Computed values

formula  symmetry  case  method  result
Hf2VFeAl2  Amm2  -  r2SCAN  elastic shear modulus 79 GPa; Young's modulus of elasticity 196 GPa
BaMgSiO4  P6_3  -  r2SCAN  compression modulus 78 GPa
LiIrAg2H6  P-3m1  -  HSE06  calculated band gap Eg 2.48 eV
Mg3In5Ga3  P-62m  -  r2SCAN  CIELAB lightness L* 95; color coordinate a* 0.00; b* value 2; C* (CIELAB color) 2
CaPdIn  Pnma  -  r2SCAN  average volume per atom 22.6 Å³ per atom
CeRhAs(101) slab  Pnma  terminated by As over Rh  r2SCAN  surface relaxation Δz of the outer As atoms (relative to the slab center, outward positive) -0.16 Å
YMn2Si2  Fmmm  -  r²SCAN+rVV10  total magnetic moment per atom 0.88 μB per atom
Pd2Pt  P-3m1  -  optB86b-vdW  formation enthalpy -0.03 eV per atom
Zr5Ti7O24  Pc  Zr vacancy, site 2a at 0.78 0.25 0.72, in the growth that favours it most  r²SCAN with HSE06 band edges  ΔEf(q = -3) with the Fermi energy at the VBM 11.55 eV; ΔEf(q = -4) with the Fermi energy at the VBM 12.92 eV
BiGaO2(CO3)  P2_1/c  -  r²SCAN+rVV10  theoretical density 6.75 g/cc; formation energy with respect to competing phases -16 meV/atom; E_coh 5.14 eV per atom
D019 Ti3In(10-10) slab  -  10.1 Å thick  PET-OMat-S (machine-learned potential)  surface energy σ 1.47 J m-2
CaAl2Se2S2  Cccm  at 300 K  r2SCAN  lattice thermal conductivity along the a axis within a single 100 nm grain 2.6 W/(m K); grain-interior phonon thermal conductivity parallel to b at 100 nm grain size 1.1 W/(m K); intragranular κ_lat along the c axis (grain size 100 nm) 0.90 W/(m K)
Cs3K2AgSb2  R-3m  -3% isotropic strain within the (0001) plane  HSE06  calculated band gap Eg 1.73 eV
MgSn  Pmmn  -  r2SCAN  CIELAB lightness L* 89; color coordinate a* -2; b* value -2; C* (CIELAB color) 2
Nb2RuPtSn2  I-42d  at 300 K  r2SCAN  lattice thermal conductivity along the a axis within a single 100 nm grain 6.0 W/(m K); grain-interior phonon thermal conductivity parallel to b at 100 nm grain size 6.0 W/(m K); intragranular κ_lat along the c axis (grain size 100 nm) 5.8 W/(m K)
NaCrTe2  Fd-3m  -  HSE06  calculated Eg^dir 1.18 eV
CdIrF6  R-3  -  PBEsol  frequency of the lowest Γ-point optical mode (negative values denote imaginary frequencies) 106.0 1/cm
CaNbVO6  P-31c  holes  HSE06+SOC  Seebeck coefficient at 900 K and a carrier concentration of 1e+18 cm⁻³ 856 μV/K; Seebeck coefficient at 900 K and a carrier concentration of 1e+19 cm⁻³ 658 μV/K; Seebeck coefficient at 900 K and a carrier concentration of 1e+20 cm⁻³ 459 μV/K; Seebeck coefficient at 900 K and a carrier concentration of 1e+21 cm⁻³ 263 μV/K
Cd16Ga15SbO16N16  P1  -  HSE06  calculated band gap Eg 0.00 eV
Ti2InN MAX phase(0001) slab  -  -  RPBE  OH adsorption energy (RPBE) -2.28 eV
ScCrF5  C2/m  -  r²SCAN+U  largest site-resolved magnetic moment 3.05 μ_B; magnetization 0.00 T; energy gain of the FM state over the most stable alternative spin configuration -17 meV per magnetic atom
Y2Au15In2  R-3m  -  r2SCAN  Fermi-level DOS projected onto Y 4d orbitals (per eV per Y atom) 0.74; Fermi-level DOS projected onto Au 5d orbitals (per eV per Au atom) 0.081; Fermi-level DOS projected onto In 5s orbitals (per eV per In atom) 0.078; Fermi-level DOS projected onto In 5p orbitals (per eV per In atom) 0.52
Li4Cu3Mn(PO4)4  Pm  -  r²SCAN+U  average volume per atom 10.2 Å³ per atom
Li2O  P42/mnm  -3.6% biaxial strain in the (110) plane  HSE06  calculated min. direct gap 5.026 eV